DFT results

Compound  Space group  Functional  Remark  Result
ZrSb (010)  Cmcm  the study of adsorption in HSE06+D4 (starting from r²SCAN's structures)  -  H adsorption energy (HSE06+D4) -1.09 eV
AgAuSnTe₃ (001)  P2₁/m  the study of adsorption in HSE06+D4 (starting from r²SCAN+rVV10's structures)  on one of two sides that nearly tie  H adsorption energy (HSE06+D4) -0.05 eV; HSE06-D4 adsorption energy of CO -0.16 eV; HSE06-D4 adsorption energy of H relative to that of CO 0.11 eV